Simulation summary

When yttrium scandium oxide (YSc$_{3}$O$_{6}$) [Ia$\bar{3}$, no. 206] is calculated with r²SCAN, the electronic permittivity by r2SCAN is 4.15.
We ran r²SCAN on γ-GaSe and found that its electronic permittivity by r2SCAN is 6.86. As measured, GaSe (phase not stated) has an electronic permittivity of 7.443 (high frequency).
We ran r²SCAN on GeTeSe [I2$_{1}$2$_{1}$2$_{1}$, no. 24] and found that its electronic permittivity by r2SCAN is 8.56.
We ran r²SCAN on LiSi$_{2}$N$_{3}$ [Cmc2$_{1}$, no. 36] and found that its electronic permittivity by r2SCAN is 4.02.
When wolframite-type TaGaO$_{4}$ is calculated with r²SCAN, the electronic permittivity by r2SCAN is 4.61.
When potassium lead indium oxide (K$_{2}$PbIn$_{2}$O$_{6}$) [C2/m, no. 12] is calculated with r²SCAN, the electronic permittivity by r2SCAN is 3.60.
We ran r²SCAN on AlCuSeS [I2$_{1}$2$_{1}$2$_{1}$, no. 24] and found that its electronic permittivity by r2SCAN is 6.43.
When stillwellite-type LaSiBO$_{5}$ [P3$_{1}$21, no. 152] is calculated with r²SCAN, the electronic permittivity by r2SCAN is 3.29.
We ran r²SCAN on gallium oxide (GaO) [Pnnm, no. 58] and found that its electronic permittivity by r2SCAN is 4.13.
When vanadium tungsten oxide (V$_{2}$W$_{2}$O$_{11}$) [P$\bar{1}$, no. 2] is calculated with r²SCAN, the electronic permittivity by r2SCAN is 5.03.
When ZnGeAsP [I2$_{1}$2$_{1}$2$_{1}$, no. 24] is calculated with r²SCAN, the electronic permittivity by r2SCAN is 11.80.
When rubidium aluminum hydride (RbAlH$_{2}$) [Cmcm, no. 63] is calculated with r²SCAN, the electronic permittivity by r2SCAN is 4.98.
We ran r²SCAN on InAsO$_{3}$ [Pnma, no. 62] and found that its electronic permittivity by r2SCAN is 4.67.
We ran r²SCAN on RbSF5 [Pnma] and found that its electronic permittivity by r2SCAN is 2.14.
We ran r²SCAN on rhombohedral NdNa3Cl6 [R3, #146] and found that its electronic permittivity by r2SCAN is 2.61.
We ran r²SCAN on sulvanite-type TaCu$_{3}$S$_{4}$ and found that its electronic permittivity by r2SCAN is 5.81.
We ran r²SCAN on orthorhombic InS [Pnnm] and found that its electronic permittivity by r2SCAN is 8.48.
When Li4VO4F [Cc] is calculated with r²SCAN, the electronic permittivity by r2SCAN is 2.72.
We ran r²SCAN on tantalum oxide (Ta$_{2}$O$_{5}$) [Pmmn, no. 59] and found that its electronic permittivity by r2SCAN is 4.66. As measured, Ta2O5 (phase not stated) has an electronic permittivity of 4.84 (from refractive index squared).